Computed values

monoclinic RbAu(IO₃)₄ (space group C2) / r2SCAN shifted to the HSE06 gap / refractive index n (λ → ∞) 2.03 / high-frequency dielectric constant ε∞ 4.10 / 589 nm refractive index 2.09 / Δn (long-wavelength limit) 0.209 / 589 nm birefringence 0.240 / Abbe number Vd 20
monoclinic Na₄EuSi₂Se₆ (space group C2) / r2SCAN+rVV10 shifted to the HSE06 gap / refractive index n (λ → ∞) 2.12 / high-frequency dielectric constant ε∞ 4.48 / 589 nm refractive index 2.21 / Δn (long-wavelength limit) 0.128 / 589 nm birefringence 0.161 / photon energy at which the direct absorption coefficient reaches 1 μm⁻¹ 2.68 eV
trigonal NaLiSbCl₆ (space group P3̄1c) / r2SCAN+rVV10 shifted to the HSE06 gap / refractive index n (λ → ∞) 1.91 / high-frequency dielectric constant ε∞ 3.64 / 589 nm refractive index 2.00 / Δn (long-wavelength limit) 0.027 / 589 nm birefringence 0.032 / photon energy at which the direct absorption coefficient reaches 1 μm⁻¹ 2.68 eV
monoclinic CuNbO₃ (space group C2/m) / r2SCAN shifted to the HSE06 gap / refractive index n (λ → ∞) 2.33 / high-frequency dielectric constant ε∞ 5.41 / 589 nm refractive index 2.60 / Δn (long-wavelength limit) 0.218 / 589 nm birefringence 0.296 / photon energy at which the direct absorption coefficient reaches 1 μm⁻¹ 2.25 eV
monoclinic Zn₂Ta₂VO₈ (space group C2/c) / r2SCAN+U shifted to the HSE06 gap / refractive index n (λ → ∞) 2.16 / high-frequency dielectric constant ε∞ 4.68 / 589 nm refractive index 2.31 / Δn (long-wavelength limit) 0.009 / 589 nm birefringence 0.046 / photon energy at which the direct absorption coefficient reaches 1 μm⁻¹ 2.38 eV
rhombohedral YIn(BO₃)₂ (space group R3̄) / r2SCAN shifted to the HSE06 gap / refractive index n (λ → ∞) 1.77 / high-frequency dielectric constant ε∞ 3.12 / 589 nm refractive index 1.79 / Δn (long-wavelength limit) 0.063 / 589 nm birefringence 0.067 / Abbe number Vd 59
trigonal RbMnGaF₆ (space group P312) / r2SCAN+U shifted to the HSE06 gap / refractive index n (λ → ∞) 1.40 / high-frequency dielectric constant ε∞ 1.95 / 589 nm refractive index 1.40 / Δn (long-wavelength limit) 0.010 / 589 nm birefringence 0.011 / Abbe number Vd 89
monoclinic FeSeS (space group P2/m) / r2SCAN shifted to the HSE06 gap / refractive index n (λ → ∞) 3.92 / high-frequency dielectric constant ε∞ 15.3 / 589 nm refractive index 5.35 / Δn (long-wavelength limit) 0.530 / 589 nm birefringence 1.598 / photon energy at which the direct absorption coefficient reaches 1 μm⁻¹ 1.74 eV
Mn3Ti3Te2O16 (space group Cm) / r2SCAN+U shifted to the HSE06 gap / refractive index n (λ → ∞) 2.14 / high-frequency dielectric constant ε∞ 4.56 / 589 nm refractive index 2.23 / Δn (long-wavelength limit) 0.203 / 589 nm birefringence 0.220 / photon energy at which the direct absorption coefficient reaches 1 μm⁻¹ 1.78 eV
NaEuPO4 (space group Cmcm) / r2SCAN shifted to the HSE06 gap / refractive index n (λ → ∞) 1.68 / high-frequency dielectric constant ε∞ 2.82 / 589 nm refractive index 1.73 / Δn (long-wavelength limit) 0.094 / 589 nm birefringence 0.155 / photon energy at which the direct absorption coefficient reaches 1 μm⁻¹ 2.87 eV
trigonal NaLi₂CoH₆ (space group P3̄m1) / r2SCAN shifted to the HSE06 gap / refractive index n (λ → ∞) 1.69 / high-frequency dielectric constant ε∞ 2.85 / 589 nm refractive index 1.72 / Δn (long-wavelength limit) 0.054 / 589 nm birefringence 0.061 / Abbe number Vd 31
triclinic C₁₅H₈O₄ (space group P1̄) / r2SCAN+rVV10 shifted to the HSE06 gap / refractive index n (λ → ∞) 1.98 / high-frequency dielectric constant ε∞ 3.92 / 589 nm refractive index 2.14 / Δn (long-wavelength limit) 0.713 / 589 nm birefringence 0.908 / photon energy at which the direct absorption coefficient reaches 1 μm⁻¹ 2.53 eV
BaNiIrO6 (space group P312) / r2SCAN+U shifted to the HSE06 gap / refractive index n (λ → ∞) 2.58 / high-frequency dielectric constant ε∞ 6.64 / 589 nm refractive index 2.69 / Δn (long-wavelength limit) 0.318 / 589 nm birefringence 0.182 / photon energy at which the direct absorption coefficient reaches 1 μm⁻¹ 1.80 eV
monoclinic BaBO₂(OH) (space group P2₁/c) / r2SCAN shifted to the HSE06 gap / refractive index n (λ → ∞) 1.63 / high-frequency dielectric constant ε∞ 2.66 / 589 nm refractive index 1.65 / Δn (long-wavelength limit) 0.058 / 589 nm birefringence 0.060 / Abbe number Vd 63
tetragonal K₂MgSnO₄ (space group I4̄) / r2SCAN shifted to the HSE06 gap / refractive index n (λ → ∞) 1.68 / high-frequency dielectric constant ε∞ 2.82 / 589 nm refractive index 1.71 / Δn (long-wavelength limit) 0.018 / 589 nm birefringence 0.017 / Abbe number Vd 31
rhombohedral SrPdCl₆ (space group R3̄m) / r2SCAN+rVV10 shifted to the HSE06 gap / refractive index n (λ → ∞) 2.48 / high-frequency dielectric constant ε∞ 6.16 / 589 nm refractive index 3.24 / Δn (long-wavelength limit) 0.244 / 589 nm birefringence 0.466 / photon energy at which the direct absorption coefficient reaches 1 μm⁻¹ 2.14 eV
orthorhombic Na₂GeOSe₂ (space group Cmc2₁) / r2SCAN shifted to the HSE06 gap / refractive index n (λ → ∞) 2.00 / high-frequency dielectric constant ε∞ 4.00 / 589 nm refractive index 2.09 / Δn (long-wavelength limit) 0.291 / 589 nm birefringence 0.351 / Abbe number Vd 14
monoclinic K₂Pb₂Te₂Se (space group C2/m) / r2SCAN shifted to the HSE06 gap + SOC / refractive index n (λ → ∞) 3.03 / high-frequency dielectric constant ε∞ 9.20 / 589 nm refractive index 2.96 / Δn (long-wavelength limit) 0.909 / 589 nm birefringence 0.499 / photon energy at which the direct absorption coefficient reaches 1 μm⁻¹ 0.91 eV
monoclinic LiBaPuO₅ (space group C2/c) / r2SCAN shifted to the HSE06 gap / refractive index n (λ → ∞) 2.07 / high-frequency dielectric constant ε∞ 4.28 / 589 nm refractive index 2.17 / Δn (long-wavelength limit) 0.070 / 589 nm birefringence 0.051 / Abbe number Vd 13
monoclinic TlCo₂O₄ (space group P2/m) / r2SCAN+U shifted to the HSE06 gap / refractive index n (λ → ∞) 3.00 / high-frequency dielectric constant ε∞ 9.03 / 589 nm refractive index 3.59 / Δn (long-wavelength limit) 1.082 / 589 nm birefringence 0.747 / photon energy at which the direct absorption coefficient reaches 1 μm⁻¹ 1.63 eV
orthorhombic FrAmI₃ (space group Cmcm) / r2SCAN+rVV10 shifted to the HSE06 gap / refractive index n (λ → ∞) 1.98 / high-frequency dielectric constant ε∞ 3.93 / 589 nm refractive index 2.19 / Δn (long-wavelength limit) 0.083 / 589 nm birefringence 0.352 / photon energy at which the direct absorption coefficient reaches 1 μm⁻¹ 2.16 eV
simmonsite Na₂LiAlF₆ / r2SCAN shifted to the HSE06 gap / refractive index n (λ → ∞) 1.36 / high-frequency dielectric constant ε∞ 1.85 / 589 nm refractive index 1.37 / Δn (long-wavelength limit) 0.001 / 589 nm birefringence 0.001 / Abbe number Vd 140